Computed values

rhombohedral HfS$_{2}$ (hafnium disulfide) [#166]; r2SCAN + spin-orbit coupling (remark: The undoped crystal's own electrons and holes change the coefficient by 10 μV/K or more up to 10¹⁸ per cm³ at 900 K, and the second set's often at heavier doping and lower temperature too. Those values hang on the gap, and on giving electrons and holes the same relaxation time. r2SCAN usually makes a gap too narrow. HSE06 gives these bands a gap of 1.75 eV); σ/τ (undoped, 600 K) 7.8e-05 ×10¹⁸ per Ω m s; σ/τ (undoped, 900 K) 0.0082 ×10¹⁸ per Ω m s
Sc2TiN3 [Cmmm]; DFT-PBEsol; near-Fermi-level density of states (DOS, window half-width ≈ 0.4 eV) 0.212 states/eV per atom; Voigt–Reuss–Hill shear modulus 185.1 GPa; E$_{Hill}$ 441.4 GPa; Poisson's ratio (Voigt–Reuss–Hill average) 0.193; polycrystalline longitudinal sound velocity 10.09 km/s; aggregate shear-wave velocity V$_{S}$ 6.227 km/s
MgMo2O7 [P21/c], (001) surface, ending in O over half a plane of O and Mo, from the bulk band edges; DFT-r2SCAN; surface electron affinity (EA) 5.19 eV
rhombohedral Ba$_{3}$MnS$_{6}$Y [#167]; r2SCAN+rVV10 (remark: has imaginary modes); most negative phonon frequency -141 cm-1; largest phonon frequency in the Brillouin zone 309 cm-1
orthorhombic MgB$_{4}$(100) covered by tetragonal KGa$_{3}$(110); r2SCAN+rVV10; work per unit area to separate the interface into two free surfaces 1.17 J m⁻²; shortest interatomic distance across the interface 2.22 Å
monoclinic AsC$_{4}$Cr$_{6}$P$_{3}$Ti$_{2}$ [#8], on the lattice of Ti2V6C4AsP3; HSE12s; calculated band gap 0.00 eV
trigonal Al$_{2}$Ga$_{4}$P$_{3}$Sb$_{3}$ [#156], neutral $\mathrm{V_{Ga}}$ (site 2 of 4), 36-atom cell, from the pure elements; MACE-MPA-0 (machine-learned potential); energy of formation 1.25 eV
monoclinic O$_{4}$OsRb$_{4}$ [#12]; MACE-MPA-0+D3(BJ) (machine-learned potential); ΔE$_{f}$ -1.42 eV per atom
triclinic BBeLiO$_{3}$ [#2], at 300 K; DFT-r2SCAN; median mean free path of heat-carrying phonons 62 nm; thermal-conductivity-weighted median phonon group velocity 4.6 km/s; median lifetime of the phonons responsible for heat conduction 11 ps
monoclinic NiO$_{8}$S$_{2}$ [#12]; r2SCAN+U+rVV10; effective density of states for holes at T = 300 K 6.7e+20 cm⁻³; separation of the two highest valence bands in the VBM spin channel 0.08 eV; energy separation between the spin-up and spin-down valence-band maxima 0.25 eV
monoclinic Bi$_{4}$RbSe$_{7}$(51-2) surface [#12]; DFT-r2SCAN; surface energy σ 0.22 J m⁻²
trigonal Cl$_{3}$F$_{3}$K$_{2}$Zr [#147]; DFT-r2SCAN; ΔE$_{f}$ -2.96 eV per atom
monoclinic Ge$_{2}$Ru [#12]; DFT-r2SCAN; elastic shear modulus 103 GPa; Young's modulus E 253 GPa; Poisson ratio 0.23; mass density 8.76 g cm⁻³; K 157 GPa; A^U 0.14
tetragonal Ga$_{3}$Ru(111) surface [#136], outermost layer 2 Ga, subsurface Ru, from the bulk band edges; DFT-r2SCAN; surface electron affinity (EA) 4.02 eV
alpha-platinum dioxide [#164]; r2SCAN+rVV10 shifted to the HSE06 gap; refractive index perpendicular to the c axis at 589 nm 3.07; real part of the refractive index for E ∥ c at 589 nm 2.32
tetragonal N$_{4}$TaZr$_{4}$ [#87]; vdW-DF-cx; near-Fermi-level density of states (DOS, window half-width ≈ 0.2 eV) 0.323 states/eV per atom